Calculated properties

r2SCAN predicts that monoclinic ordered Zr0.5Ti0.5Pd in P21/m, #11 has a ρλ product along the least favorable axis of 22.0 ×10⁻¹⁶ Ω m².
r2SCAN gives hexagonal Ti4GaC2P in P-6m2, #187 a ρλ product along the least favorable axis of 25.0 ×10⁻¹⁶ Ω m².
r2SCAN gives Sc3Ag2Zn in P-3m1 a ρλ product along the least favorable axis of 14.9 ×10⁻¹⁶ Ω m².
r2SCAN predicts that tetragonal Hf3Ag5 in P4/mmm, #123 has a ρλ product along the least favorable axis of 17.5 ×10⁻¹⁶ Ω m².
r2SCAN predicts that EuIrAl4Si2 in P4/mmm has a ρλ product along the least favorable axis of 35.9 ×10⁻¹⁶ Ω m².
r2SCAN predicts that Sr3Pd7Au2 in R-3m has a ρλ product along the least favorable axis of 29.1 ×10⁻¹⁶ Ω m².
r2SCAN predicts that La2In5Ga in Amm2 has a ρλ product along the least favorable axis of 39.8 ×10⁻¹⁶ Ω m².
r2SCAN predicts that YRhAu2 in I-4m2 has a ρλ product along the least favorable axis of 19.6 ×10⁻¹⁶ Ω m².